At the r²SCAN level, a V(Hf) center in amorphous HfO2 (averaged over sites, E_F = E_VBM, μ_Hf from hcp Hf) (remark: the same calculation in HSE06 failed its lab check; a learned potential made the glass) shows a formation energy for q = -2 of 14.78 eV, a formation energy for q = -3 of 16.31 eV and a formation energy for q = -4 of 17.34 eV.